{"formula": "tetragonal LaMgCoGa2", "sg": "P4/mmm", "xc": "r²SCAN", "interband ε2 (0.5 eV)": 23, "interband ε2 (0.75 eV)": 32, "interband ε2 (1 eV)": 27, "interband ε2 (1.25 eV)": 26, "interband ε2 (1.5 eV)": 19, "interband ε2 (2 eV)": 20}